crystal; system; method; remark; segregation energy (from the interior of Si0.5Ge0.5) [eV]; segregation energy (from the interior of PtSi) [eV]
PtSi(110)/Si0.5Ge0.5(111), F interstitial at the interface; 0.63×10¹⁴ atoms/cm²; r²SCAN; "another sort of site lies lower; an idealized interface; this method failed its lab check"; -1.13; -2.63